[GGA-PBEsol] ordered Sr1.5Ca1.5Zn (Pmma): cell volume (16 atoms) = 568.4 Å³
[r²SCAN] CuAu12Zn3 (P4/mmm): unit cell volume (16 atoms) = 264.3 Å³
[r²SCAN] Cr4AgZnO8 (F-43m): volume of the unit cell (56 atoms) = 604.8 Å³
[rVV10] NbSn3S8 (P-3m1): cell volume (12 atoms) = 278.4 Å³